Simulation summary

CoFeF6 (P21/c), transition: Néel | r2SCAN+U linear response | Néel temperature in the mean-field approximation (linear response): 513 K | linear-response Curie–Weiss temperature Θ_CW: -464 K | magnon band width W_mag (linear-response method): 73 meV | spin-wave speed c from linear-response exchange parameters: 20.9 km s⁻¹
Ac2NiO4 (I4/mmm, #139) | r2SCAN linear response, mean field | Néel temperature in the mean-field approximation (linear response): 546 K